At the r2SCAN meta-GGA level, Fe$_2$Rh$_3$Zn (space group P4/mmm) shows a DOS(E$_F$) of 0.21 per eV per atom. According to r²SCAN+rVV10 with HSE06 band edges, As on the Sn site in chalcopyrite MgSnAs$_2$ has a donor level (+/0) above E$_v$ of 0.87 eV, a donor level (+/0) below E$_c$ of 0.43 eV, an acceptor level (0/-) above E$_v$ of 1.29 eV and an acceptor level (0/-) below E$_c$ of 0.01 eV. According to r2SCAN meta-GGA, Pd$_3$ZnIn$_2$ (space group P4/mmm) has a ΔE$_f$ of -0.56 eV/atom. At the r2SCAN meta-GGA level, NiZnSn (space group F$\bar{4}$3m) shows a nearest-neighbour bond length d(Ni–Sn) of 2.55 angstrom and a nearest-neighbour bond length d(Ni–Zn) of 2.55 angstrom. According to r²SCAN+rVV10, C26H30Cu2N4O10 (space group P-1) has a stiffness matrix element C$_{11}$ of 39.6 GPa, a stiffness matrix element C$_{12}$ of 25.1 GPa, a stiffness matrix element C$_{13}$ of 9.3 GPa, a stiffness matrix element C$_{22}$ of 27.5 GPa, a stiffness matrix element C$_{23}$ of 15.4 GPa and a stiffness matrix element C$_{33}$ of 35.8 GPa. At the HSE06 hybrid DFT level, BaLaCu2As2 (space group P-3m1) shows a density of states within about 0.2 eV of the Fermi energy of 0.483 states/eV per atom. According to r²SCAN + spin-orbit coupling, Nb2O3 (space group R-3) (remark: The undoped crystal's own electrons and holes change the coefficient by 10 μV/K or more up to 10¹⁸ per cm³ at 300 K, up to 10²⁰ at 600 K and up to 10²⁰ at 900 K, and the second set's often at heavier doping and lower temperature too. Those values hang on the gap, and on giving electrons and holes the same relaxation time. r2SCAN usually makes a gap too narrow. HSE06 gives these bands a gap of 0.49 eV) has a conductivity-to-relaxation-time ratio (undoped, a direction, 300 K) of 0.062 ×10¹⁸ per Ω m s, a conductivity-to-relaxation-time ratio (undoped, a direction, 600 K) of 1.3 ×10¹⁸ per Ω m s, a conductivity-to-relaxation-time ratio (undoped, a direction, 900 K) of 3.7 ×10¹⁸ per Ω m s, a relaxation-time-normalized electrical conductivity of the undoped crystal parallel to the c axis at 300 K of 0.042 ×10¹⁸ per Ω m s, a relaxation-time-normalized electrical conductivity of the undoped crystal parallel to the c axis at 600 K of 0.86 ×10¹⁸ per Ω m s and a relaxation-time-normalized electrical conductivity of the undoped crystal parallel to the c axis at 900 K of 2.5 ×10¹⁸ per Ω m s. According to r²SCAN+rVV10, KNa$_3$Au$_2$Bi$_2$ (space group Pm) has a nearest-neighbour bond length d(Au–Bi) of 2.76 angstrom, a nearest-neighbour bond length d(Na–Bi) of 3.21 angstrom, a nearest-neighbour bond length d(Na–Au) of 3.33 angstrom and a nearest-neighbour bond length d(K–Bi) of 3.44 angstrom. At the r²SCAN+U level, TiW2O6 (space group Fdd2) shows a volume of 12.6 Å³ per atom. At the r2SCAN meta-GGA level, ScFeRh$_2$ (space group P4/mmm) shows a real relative permittivity (n² − k²) at 633 nm of 0.06 and an Im(ε) at 633 nm of 27. According to r2SCAN meta-GGA, CsZn2I5 (space group C2) has a density ρ of 4.363 g/cc, a ⟨d$_{NN}$⟩ of 2.771 angstrom, a cell length a of 12.81 angstrom, a unit cell dimension b of 6.282 angstrom, a c of 8.646 angstrom and a ∠(a, c) of the conventional cell of 100.6 °. According to r2SCAN meta-GGA, In2GaAs2P (space group Cm) has a calculated E$_g$ of 0.57 eV. At the r²SCAN with independent particles and HSE06's gap, at 589 nm level, MgZn$_4$S$_5$ (space group P3m1) shows a birefringence at 589 nm (if below the direct band gap) of 0.008 and an index of refraction at λ = 589 nm (if hν is below the direct bandgap) of 2.30. At the r²SCAN+U level, Ag2Ni2SbO6 (space group C2/m) shows a DOS(E$_F$) of 0.31 per eV per atom. At the r2SCAN meta-GGA level, Ta$_2$NiIr (space group P4/mmm) shows an electric field gradient (EFG) V$_{zz}$ at tantalum nuclei of -6.67 ×10²¹ V/m², a Ta quadrupolar coupling magnitude of 511 MHz, a highest Ta NQR frequency of 108 MHz, an electric field gradient (EFG) V$_{zz}$ at nickel nuclei of -3.91 ×10²¹ V/m² and an EFG asymmetry (Ni) of 0.00. At the r2SCAN meta-GGA level, MgPtSc$_2$O$_6$ (space group R$\bar{3}$) shows an E$_{coh}$ (SOC) of 5.84 eV/atom. At the r²SCAN shifted to the HSE06 gap level, Rb$_2$CuF$_5$ (space group P4/mmm) shows a n(E ⊥ c) at 589 nm of 1.52 and a refractive index for 589 nm light polarised parallel to the c-axis of 1.67. At the r²SCAN+rVV10 level, SrInP (space group Pnma) shows an In quadrupolar coupling magnitude of 224 MHz, a highest In NQR frequency of 36.8 MHz, an electric field gradient (EFG) V$_{zz}$ at phosphorus nuclei of 6.87 ×10²¹ V/m² and an EFG asymmetry (P) of 0.41. According to GGA-PBEsol, Pt$_7$Al (space group Fm$\bar{3}$m) has a ΔE$_f$ of -0.35 eV/atom. According to r2SCAN meta-GGA, Sc$_2$ZrRu$_3$ (space group P$\bar{3}$m1) has a number of electrons in occupied 3d states per Sc atom of 1.8, a mean energy of the filled scandium 3d states measured from the Fermi level of -1.85 eV, a number of electrons in occupied 4d states per Zr atom of 2.9, a mean energy of the filled zirconium 4d states measured from the Fermi level of -2.30 eV, a number of electrons in occupied 4d states per Ru atom of 7.5 and a mean energy of the filled ruthenium 4d states measured from the Fermi level of -1.85 eV. At the r²SCAN with HSE06 band edges level, Li on Sr's site in Sr2ScSbO6 (space group P21/c) shows an acceptor level (0/-) above E$_v$ of 0.91 eV and an acceptor level (0/-) below E$_c$ of 4.80 eV. According to r2SCAN meta-GGA, Y$_3$RhSn$_2$ (space group Pnma) has a net spin magnetisation including spin-orbit coupling of 0.32 μB per formula unit. According to diffusion Monte Carlo on cohesion (with LDA's fixed nodes), Be2PN3 (space group Cmc21) has an E$_{coh}$ (DMC) of 5.30 eV/atom. According to r²SCAN + spin-orbit coupling, ScMn$_6$P$_4$ (space group P$\bar{6}$m2) has an orbital moment of Sc for a-axis magnetisation of 0.001 μ_B. At the r²SCAN+rVV10 level, hexagonal Ti$_2$AlC(0001) on hexagonal Ti$_2$GaC(0001) shows an ideal work of separation of 4.97 J/m², a shortest nearest-neighbour distance across the interface of 2.80 angstrom and a ΔΦ (Ti$_2$AlC relative to Ti$_2$GaC) of 0.267 eV. According to r2SCAN meta-GGA, Y3Zn (space group Immm) has an avg. Bader charge (Zn) of -1.99 e. According to r2SCAN meta-GGA, BaAu$_2$ (space group P6/mmm) has a ΔE$_f$ of -0.82 eV/atom. According to DFT-LDA, Ba$_2$SrSO$_6$ (space group Fm$\bar{3}$m) (1.5 GPa) has a volume of 13.0 Å³ per atom. According to r²SCAN+rVV10 shifted to the HSE06 gap, C8H8Cl3N3O4S2 (space group P-1) has a n at 589 nm along the indicatrix axis 36° from the crystallographic c axis of 1.64, an index of refraction at 32° to the a-axis for a wavelength of 589 nm of 1.82 and a n(589 nm) at 38° from the b axis of 1.96. At the MACE-MPA-0 (machine-learned potential) level, Mg$_2$CdZnSe$_4$ (space group Cm) (biaxially strained by -0.8% in the (001) plane) shows a volume of 26.9 Å³ per atom. According to r²SCAN+rVV10, tetragonal ZrS(001) on triclinic HfZrO$_4$(001) [baddeleyite (001)] (remark: this method failed a lab check: work of separation) has an ideal work of separation of 1.88 J/m². At the PET-OMAD-S (machine-learned potential) level, Ga$_5$PSb$_4$ (space group R3m) (remark: metallic, and in good metals electrons carry most of the heat; the lattice part leaves out scattering by electrons, so may be too high) shows a lowest ω$_{opt}$(Γ) (< 0 if imaginary) of 31.94 cm⁻¹, a Tr(κ$_L$)/3 at 300 K of 13.92 W m-1 K-1, a lattice thermal conductivity perpendicular to the c axis at 300 K of 15.15 W m-1 K-1, a κ$_L$ along the c axis at 300 K of 11.46 W m-1 K-1 and an average κ$_L$ at 300 K (isotopically pure) of 14.14 W m-1 K-1.